Computed values

With r²SCAN, we obtain for the germanium–fluorine complex (Ge_Zr–Fᵢ) in m-zirconium(IV) oxide (remark: Ge_Zr–F_i can rearrange into a lower defect) a metastable (0/+) donor level above the valence band of -0.41 eV, a metastable (2-/-) double acceptor level above the valence band of 3.52 eV and a metastable (3-/2-) triple acceptor level above the valence band of 2.86 eV.

Calculations on La2Cu4AsP3 (P-4m2) with r²SCAN yield a maximum ρλ over the transport axes of 178 ×10⁻¹⁶ Ω m².

With r²SCAN+rVV10, we obtain for tetragonal PbTiO₃(100)/rhombohedral BaTiO₃(112̄0) a work of separation of 1.28 J/m², a minimum distance across the interface d_min of 1.90 angstrom and a dipole-induced potential shift at the interface of 0.516 eV.

Calculations on tetragonal RuIrGe₂ (P4/mmm) (on the lattice of RuNiGe2) with r²SCAN yield a (ρλ)_ab of 8.155 10⁻¹⁶ Ω m² and a c-axis resistivity scaling figure of merit (ρ_0λ) of 9.544 10⁻¹⁶ Ω m².

Calculations on trigonal B₄NP₂As (P3m1) (at 5 GPa) with PBEsol yield an atomic volume of 10.4 Å³ per atom.

Calculations on tetragonal La-4310 (I4/mmm) with HSE06 yield a calculated band gap of 0.00 eV.

With r²SCAN+rVV10, we obtain for chalcopyrite lithium gallium ditelluride a Li-projected mean phonon frequency of 311 cm-1, a Ga-projected mean phonon frequency of 163 cm-1 and a Te-projected mean phonon frequency of 100 cm-1.

With HISS, we obtain for CoNi2Ga (P4/mmm) (remark: doubtful: the cell isn't fully relaxed) an atomic volume of 11.7 Å³ per atom.

With r²SCAN, we obtain for a small hole polaron in cubic Ag₃AuSeS (I2₁3) (remark: no self-trapped carrier was found) a self-trapping energy E_ST of 0.00 eV.

With r²SCAN, we obtain for tetragonal Zr₂RuZn (P4/mmm) a R(450 nm) of 50 %, a R(550 nm) of 56 %, a R(633 nm) of 56 % and a R(650 nm) of 57 %.

With r²SCAN, we obtain for orthorhombic Fe₆CoIr (Cmmm) a R(450 nm) of 53 %, a R(550 nm) of 54 %, a R(633 nm) of 55 % and a R(650 nm) of 56 %.

Calculations on C15H18O5S2 (Cc) with r²SCAN+rVV10 yield an energy above the ground-state hull of 232 meV/atom, a cohesive energy per atom of 4.68 eV atom⁻¹ and a theoretical density of 1.56 g/cm3.

With r²SCAN, we obtain for monoclinic K₃RbAg₂Sb₂ (Pm) an average distance d_avg from Rb to the 15 nearest atoms of 3.941 angstrom and an average distance d_avg from K to the 15 nearest atoms of 3.945 angstrom.

Calculations on LaB2C2 (I4/mcm) with r²SCAN yield a La 5d contribution to N(E_F) in states per eV per La atom of 0.42, a La 4f contribution to N(E_F) in states per eV per La atom of 0.075, a B 2p contribution to N(E_F) in states per eV per B atom of 0.074 and a C 2p contribution to N(E_F) in states per eV per C atom of 0.041.

Calculations on rhombohedral GaAlAsP (R3m) (at 600 K) with r²SCAN yield an intragranular κ_lat along the a axis (grain size 100 nm) of 11 W m⁻¹ K⁻¹, a b-axis κ_ph within one 100 nm crystallite of 11 W m⁻¹ K⁻¹ and a lattice contribution to the thermal conductivity along c within one grain of size 100 nm of 9.1 W m⁻¹ K⁻¹.

With r²SCAN, we obtain for rhombohedral K₂BaMo₂O₈ (R3̄m) (+2% uniaxial strain along [1-100]) a lowest optical-branch frequency at the BZ center (negative for an imaginary mode) of -32.10 cm-1, a mean clamped-ion dielectric constant of 2.924 and a directionally averaged long-wavelength refractive index of 1.710.

Calculations on tetragonal Ca₄Al₆WO₁₆ (I4̄) with r²SCAN yield a theoretical density of 3.13 g/cm3.

With r²SCAN, we obtain for tetragonal V₂FeRu₃ (P4/mmm) an ε_1 at 633 nm of 15 and an imaginary permittivity ε″ at 633 nm of 37.

Calculations on SiC (P42/mnm) with PBEsol yield a lowest optical-branch frequency at the BZ center (negative for an imaginary mode) of 139.6 cm-1, a κ_l,avg (300 K) of 395.9 W m⁻¹ K⁻¹, a κ_L (⊥ c, 300 K) of 335.2 W m⁻¹ K⁻¹, a κ_ph ∥ c at 300 K of 517.4 W m⁻¹ K⁻¹ and a mean κ_lat of the monoisotopic crystal at T = 300 K of 432.4 W m⁻¹ K⁻¹. When SiC (6H, P63mc) is measured, the thermal conductivity is 273 W/(m K) (single crystal, along c, 300 K, semi-insulating). When SiC (hexagonal (4H/6H)) is measured, the thermal conductivity is 500 W/(m K). When SiC (α, P63mc) is measured, the thermal conductivity is 490 W/(m K) (in the basal plane).

Calculations on a neutral vacant bismuth site (7-fold site) in triclinic MnBi₂Te₄ (P1̄) (28-atom cell) with PBEsol+DMFT (remark: not the ground state) yield a maximum long-time d-shell magnetic moment in the paramagnetic phase of 4.743 μB and a largest instantaneous d-electron local moment of 4.771 μB.

With r²SCAN+rVV10, we obtain for C6H4N2O4 (P21/c) a shortest C–H distance of 1.08 angstrom, a shortest O–N distance of 1.22 angstrom and a NN C–C separation of 1.38 angstrom.

Calculations on C13H16O5 (C2) with r²SCAN+rVV10 shifted to the HSE06 gap yield a long-wavelength refractive index of 1.66, an electronic part of the relative permittivity (ε_el) of 2.74, a real refractive index (589 nm) of 1.68, a zero-frequency electronic birefringence Δn(0) of 0.093, a birefringence (λ = 589 nm) of 0.103 and an Abbe value of 41.

Calculations on tetragonal In₄Ga₃AlSb₈ (P4̄m2) with PET-OMat-S (machine-learned potential) (remark: without LO-TO splitting) yield a highest Γ-point phonon frequency of 301 cm-1.

With HSE06, we obtain for hexagonal ScHBrCl (P6₃mc) a calculated band gap of 3.85 eV.